First-principles data

[r²SCAN] Fe2CoSi [Pmmm]: EFG V_zz (Co) = 3.06 ×10²¹ V/m², quadrupole asymmetry parameter for cobalt = 0.54, magnitude of the Co quadrupole coupling constant = 31.0 MHz, Co NQR frequency ν_NQR (highest line) = 6.44 MHz, EFG V_zz (Si) = 1.78 ×10²¹ V/m², quadrupole asymmetry parameter for silicon = 0.68